Calculated properties

Within optPBE-vdW, SrAgCuGe2 (I-4m2, No. 119) is found to have a unit cell volume of 208.5 Å³, a number of atoms in the cell of 10 and a volume per atom of 20.85 Å³.

Within GGA-PBE, Mn2SbCl (P-6m2) is found to have a unit cell volume of 89.70 Å³, a number of formula units Z of 1 and a volume per atom of 22.42 Å³.

Within r²SCAN+U, Ti2GeO5 (Pca2_1, No. 29) is found to have a unit cell volume of 378.6 Å³ and a number of formula units Z of 4.

Within r2SCAN meta-GGA, MgCd2ZnO4 (C2/m, No. 12) is found to have a unit cell volume (16 atoms) of 180.0 Å³ and a volume per atom of 11.25 Å³.